Calculated properties

Sr6IrCu (space group No. 12)
functional: r²SCAN+rVV10
Sr 4d partial density of states at the Fermi level per eV per Sr atom: 0.57
Ir 5d partial density of states at the Fermi level per eV per Ir atom: 0.14
Cu 3d partial density of states at the Fermi level per eV per Cu atom: 0.026

Mg2Co3CrS8 (space group No. 166)
functional: DFT-r2SCAN
remark: without LO-TO splitting
maximum zone-center phonon frequency (no LO-TO splitting): 411 1/cm

BaFe2Nb4O14 (space group No. 2)
functional: r²SCAN+U
total magnetic moment per atom: 0.0 μ_B/atom

Ta2Mn2Ir3Rh (space group No. 69)
functional: DFT-PBEsol
average DOS within approximately ±0.4 eV of the Fermi level: 0.764 states/eV per atom
spin polarization around the Fermi energy: -27.92 %
G_H: 149.6 GPa
E_VRH: 380.8 GPa
frequency of the highest optical mode at Γ in the computed cell: 243.1 1/cm
maximum local spin moment: 2.140 Bohr magnetons

Ir3In on amorphous ZrO2
functional: DFT-r2SCAN
remark: a learned potential made the glass
vacuum work function of the separated metal slab: 4.426 eV
unrelaxed work of separation: 1.134 J m⁻²

Rb3K2CuAs2 (space group R-3m)
functional: r²SCAN+rVV10
formation energy per atom: -0.5 eV atom⁻¹

CrMnPt4Al2 (space group No. 123)
functional: OFR2
remark: not the ground state
formation energy per atom: -0.7 eV atom⁻¹

Ta5B12 (space group No. 166), non-spin-polarized
functional: optB86b-vdW
formation energy per atom: -0.7 eV atom⁻¹

a-Ge23As29Se24S24 (at.%)
functional: r²SCAN+rVV10
remark: a learned potential made the glass; this method failed its lab check; its conductivities tend to be low
diffuson thermal conductivity (Allen-Feldman) at 300 K: 0.168 W/m-K
thermal diffusivity D at T = 300 K: 0.119 mm²/s

Pb8MnFe2F24 (space group P21/c)
functional: r²SCAN+U
E_above_hull: 0.0 meV atom⁻¹
density: 7.35 g/cc
formation energy per atom including spin-orbit coupling: -2.559 eV atom⁻¹

ordered TaW0.25Mo0.75 (space group No. 47), neutral v(Ta) (next to 4 Mo and 4 W), 32-atom simulation cell, with respect to the elemental phases
functional: DFT-r2SCAN
E_f: 5.0 eV

Mg6Ge2Si (space group No. 71)
functional: DFT-r2SCAN
mean Bader effective charge Q_B of Mg: 1.55 e
mean Bader effective charge Q_B of Ge: -3.09 e
mean Bader effective charge Q_B of Si: -3.14 e